## VNi5Rh2 (Pbam)
r2SCAN results
V–Rh nearest-neighbor distance: 2.49 angstrom
first-neighbor distance r(Ni–Ni): 2.50 angstrom

## tetragonal Ga2IrSc3 (P4/mmm), Ir-193 Mossbauer data
r2SCAN results
Ir Mössbauer isomer shift with respect to iridium metal: 1.35 mm/s